Task: estimate the r²SCAN+D3(BJ) result for Al2B2As3P in P-6m2.
Answer: unit-cell volume 148.4 Å³, number of atoms in the cell 8 and volume per atom 18.56 Å³

Q: What does r2SCAN meta-GGA give for LuSi in Pnma?
A: The cell volume is 158.5 Å³ and the number of atoms in the cell is 8.

Task: estimate the DFT (PBEsol) result for SnSi₇ in R3m, #160.
Answer: cell volume V (hexagonal axes) 517.2 Å³ and number of atoms in the cell 24

Q: What does DFT (PBE) give for Pd6BTe2 in P-62m?
A: The volume of the unit cell is 147.1 Å³ and the number of atoms in the cell is 9.

Task: estimate the PET-OMat-S (machine-learned potential) result for Zr3TiNi8 in Immm.
Answer: unit cell volume 335.2 Å³ and number of formula units Z 2

Q: What does r2SCAN meta-GGA give for Ca₂ZnO₃ in Cmc2₁, #36?
A: The volume of the unit cell (24 atoms) is 352.1 Å³ and the volume per atom is 14.67 Å³.

Q: What does r2SCAN meta-GGA give for LiRh(AsO4)F in P-1?
A: The cell volume (16 atoms) is 180.8 Å³ and the volume per atom is 11.30 Å³.

Q: What does r2SCAN meta-GGA give for TiGe in F-43m, #216?
A: The unit-cell volume (8 atoms) is 197.8 Å³.

Task: estimate the r2SCAN meta-GGA result for Sn₂CdBi₂ in I4/mmm, #139.
Answer: unit cell volume 302.3 Å³ and number of atoms in the cell 10

Task: estimate the MACE-MPA-0 (machine-learned potential) result for Ta₃ZrW₂C₃ in P3m1, #156.
Answer: cell volume 123.3 Å³ and number of atoms in the cell 9

Task: estimate the MACE-MPA-0 (machine-learned potential) result for Nb₄Co₃Ni₃Al₂ in Pm, #6.
Answer: unit cell volume (Z = 1) 160.3 Å³

Q: What does PET-OMat-S (machine-learned potential) give for Ba₂TiOF₆ in Cc, #9?
A: The unit-cell volume (40 atoms) is 646.5 Å³.

Task: estimate the DFT (PBEsol) result for CaIrO₃ (calcium iridate) in Cmcm, #63.
Answer: conventional cell volume 222.6 Å³ and number of atoms in the cell 20

Task: estimate the HSE06+D3 result for InAlS₂Se in Cmc2₁, #36.
Answer: unit-cell volume 471.9 Å³ and number of atoms in the cell 20

Task: estimate the r²SCAN+U result for Ba₂Cu₂FeF₁₁ in P3₂, #145.
Answer: unit cell volume (48 atoms) 669.6 Å³

Task: estimate the SevenNet-0 (machine-learned potential) result for Mg₄CoCu₃ in P4/mmm, #123.
Answer: cell volume (8 atoms) 121.3 Å³

Task: estimate the DFT (PBEsol) result for LaNi₂Si₂ in I4/mmm, #139.
Answer: cell volume (Z = 2) 159.3 Å³

Q: What does DFT (PBEsol) give for zincblende magnesium monosulfide?
A: The volume of the conventional unit cell (Z = 4) is 180.3 Å³ and the volume per atom is 22.54 Å³.

Task: estimate the r2SCAN meta-GGA result for Lu₂Ti₂O₇ (lutetium dititanate) in C2/m, #12.
Answer: unit cell volume (Z = 2) 311.9 Å³ and volume per atom 14.18 Å³

Task: estimate the MACE-MPA-0 (machine-learned potential) result for Sn₃GeO₈ in Cmmm, #65.
Answer: cell volume 283.5 Å³ and number of atoms in the cell 24

Task: estimate the DFT-LDA result for In₂NI in P-6m2, #187.
Answer: unit cell volume (8 atoms) 211.9 Å³

Q: What does HSE06 hybrid DFT give for Cu₂MgSiSe₃S in Cm, #8?
A: The volume of the conventional unit cell is 341.6 Å³ and the number of atoms in the cell is 16.

Task: estimate the DFT (PBEsol) result for LaNd₂SnO in P4/mmm, #123.
Answer: volume of the unit cell 117.8 Å³ and number of formula units Z 1

Q: What does r2SCAN meta-GGA give for In12Ga2Sn5 in C2/m?
A: The volume of the unit cell is 1017 Å³ and the number of formula units Z is 2.

Q: What does HSE06 hybrid DFT give for antifluorite Na2Se in Fm-3m?
A: The unit cell volume (12 atoms) is 313.7 Å³ and the volume per atom is 26.14 Å³.

Q: What does DFT (PBE) give for CoBr₂ (cobaltous bromide) in P-3m1, #164?
A: The conventional cell volume is 85.95 Å³ and the number of atoms in the cell is 3.

Task: estimate the r2SCAN meta-GGA result for Ru₃Ir₂Si₅ in C2/m, #12.
Answer: unit-cell volume 256.2 Å³, number of atoms in the cell 20 and volume per atom 12.81 Å³

Q: What does r2SCAN meta-GGA give for MgSi₂O₅ in Pnna, #52?
A: The conventional cell volume (Z = 4) is 460.5 Å³.

Q: What does DFT (PBEsol) give for PbSi₅Ge₆ in C222, #21?
A: The cell volume (Z = 2) is 546.1 Å³.

Q: What does DFT (PBEsol) give for Sn₄S₇Se in R3m, #160?
A: The unit cell volume (hexagonal axes, 36 atoms) is 847.2 Å³ and the volume per atom is 23.53 Å³.

Q: What does DFT (PBEsol) give for Li₂LaYS₄ in I-4m2, #119?
A: The volume of the unit cell (16 atoms) is 344.9 Å³.

Task: estimate the DFT (PBEsol) result for Mg₄ZnCd₃In₄ in P-43m, #215.
Answer: cell volume V 284.8 Å³ and number of formula units Z 1